Simulation summary

tetragonal UPb(112) slab (I4₁/amd, no. 141), outermost layer UPb, subsurface UPb by r2SCAN -> work function 3.68 eV
V6MoRh (Cmmm) by r2SCAN -> states at the Fermi level per eV per atom of its element (V 3d) 0.77, states at the Fermi level per eV per atom of its element (Mo 4d) 0.32, states at the Fermi level per eV per atom of its element (Rh 4d) 0.24
monoclinic Au₈Sn₂Ge (C2/m, no. 12) by r2SCAN -> resistivity times mean free path along worst axis 17.9 ×10⁻¹⁶ Ω m²
Mo3Ru on amorphous Al2O3 by r²SCAN with HSE06 band edges (remark: a learned potential made the glass; doubtful) -> hole barrier 4.271 eV
zinc blende BP(110) slab (F4̄3m, no. 216), 14.4 Å thick by LDA (remark: doubtful: it includes the strain energy of another functional's geometry) -> surface energy 2.35 J/m²
tetragonal YZn₂Ge (P4/mmm, no. 123) by PET-OMAD-S (machine-learned potential) -> elastic constant C44 51.24 GPa, Poisson's ratio (Hill average) 0.240, longitudinal speed of sound in a polycrystal 4.644 km/s, transverse speed of sound in a polycrystal 2.717 km/s, elastic Debye temperature 341.2 K
U4Pd11Ga20 (C2/m) by r2SCAN -> volume 17.1 Å³ per atom
orthorhombic Hf₂Pd₃P₃ (Pnma, no. 62) by r2SCAN -> highest vibration at Γ, without the longitudinal shift 423 cm⁻¹, lowest optical vibration 32 cm⁻¹, root-mean-square frequency of the vibrations 207.6 cm⁻¹
Fe6OF11 (Cm) by r²SCAN+U -> energy of formation -2.44 eV per atom
Sr2P2S6 (P21/c) by r2SCAN -> percent change of axes for 1 percent of volume (a) 0.43, percent change of axes for 1 percent of volume (b) 0.35, percent change of axes for 1 percent of volume (c) 0.26
In₃Ru in contact with a-ZrO₂ by r²SCAN with HSE06 band edges (remark: a learned potential made the glass; doubtful) -> hole barrier 3.945 eV
monoclinic KRaTaS₄ (P2₁/m, no. 11) by r²SCAN+rVV10 -> volume 30.4 Å³ per atom